Calculated properties

| crystal | symmetry | system | theory | remark | result |
|---|---|---|---|---|---|
| Ba2GaNbO6 | Fm-3m, no. 225 | interstitial oxygen | r2SCAN with HSE06 band edges | further charges may be stable | unpaired electrons (charge +1) 1; unpaired electrons (charge 0) 0.00; unpaired electrons (charge -2) 0.00 |
| In2TeSe4 | I4/m | In on Se's site | r2SCAN+rVV10 with HSE06 band edges | - | unpaired electrons (charge +3) 0.00; unpaired electrons (charge +2) 1; unpaired electrons (charge +1) 0.00; unpaired electrons (charge 0) 1 |
| Mg2TeS | P3m1 | Te vacancy | r2SCAN+rVV10 with HSE06 band edges | further charges may be stable | unpaired electrons (charge +2) 0.00; unpaired electrons (charge +1) 1; unpaired electrons (charge 0) 0.00 |
| ordered Sc0.125Ga0.875N | Cm, no. 8 | substitutional vanadium impurity at the scandium site | r2SCAN with HSE06 band edges | further charges may be stable | unpaired electrons (charge +2) 0.00; unpaired electrons (charge +1) 1; unpaired electrons (charge 0) 2 |
| KBi2CuS4 | Cmc21, no. 36 | missing copper atom | r2SCAN with HSE06 band edges | further charges may be stable | unpaired electrons (charge 0) 1; unpaired electrons (charge -1) 0.00 |
| sodium zinc orthophosphate | P21/c, no. 14 | missing zinc atom | r2SCAN with HSE06 band edges | - | unpaired electrons (charge -1) 1; unpaired electrons (charge -2) 0.00 |
| anhydrite (anhydrous calcium sulfate) | - | substitutional sodium impurity at the calcium site | r2SCAN with HSE06 band edges | further charges may be stable | unpaired electrons (charge 0) 1; unpaired electrons (charge -1) 0.00 |
| LaY3O6 | C2 | Y vacancy, site 4c at 0.25 0.03 0.53 | r2SCAN with HSE06 band edges | - | unpaired electrons (charge +3) 2; unpaired electrons (charge +2) 1; unpaired electrons (charge 0) 1; unpaired electrons (charge -1) 0.00; unpaired electrons (charge -2) 1; unpaired electrons (charge -3) 0.00 |
| Al2O3 | Pbcn | C on O's site, site 8d at 0.15 0.39 0.4 | r2SCAN with HSE06 band edges | - | unpaired electrons (charge +4) 0.00; unpaired electrons (charge +2) 0.00; unpaired electrons (charge +1) 1; unpaired electrons (charge -1) 1; unpaired electrons (charge -2) 0.00 |
| YAlF6 | Fm-3m, no. 225 | substitutional zirconium impurity at the yttrium site | r2SCAN with HSE06 band edges | - | unpaired electrons (charge +1) 0.00; unpaired electrons (charge 0) 1; unpaired electrons (charge -1) 2 |
| Zn4(P2S6)3 | C2/m, no. 12 | substitutional arsenic impurity at the sulfur site, site 4i at 0.4 0 0.12 | r2SCAN+rVV10 with HSE06 band edges | - | unpaired electrons (charge +1) 0.00; unpaired electrons (charge 0) 1; unpaired electrons (charge -1) 0.00 |
| ordered TiRhSb0.5As0.5 | Pm, no. 6 | missing antimony atom, site 1b at 0.37 0.5 0.62 | r2SCAN with HSE06 band edges | further charges may be stable | unpaired electrons (charge +1) 0.00; unpaired electrons (charge 0) 1; unpaired electrons (charge -2) 3; unpaired electrons (charge -3) 2 |